DFT results

We ran r2SCAN on Li3U2ZrS6 [C2/m] and found that its hull distance is 51 meV per atom, its cohesive energy (E_coh) is 4.98 eV atom⁻¹, its total density of states (TDOS) at EF is 0.31 per eV per atom, its γ_band is 8.8 mJ/(mol K²), its mass density is 5.43 g/cc and its ΔHf (incl. SOC) is -1.719 eV atom⁻¹.